| Crystal | Symmetry | Method | Result |
|---|---|---|---|
| Na2 O9 P2 Sr1 V1 | Pnma | r2SCAN+U | unit cell volume (Z = 4) 722.4 Å³ |
| 2H-tungsten diselenide | P63/mmc | LDA+SOC | unit cell volume 117.2 Å³; number of atoms in the cell 6 |
| Co1 F1 O3 Se1 | P21/c | PBE+U | unit-cell volume (Z = 4) 311.8 Å³; volume per atom 12.99 Å³ |
| Hf5 N3 Sc2 | R-3m | DFT-PBEsol | conventional cell volume (hexagonal axes, Z = 3) 477.9 Å³ |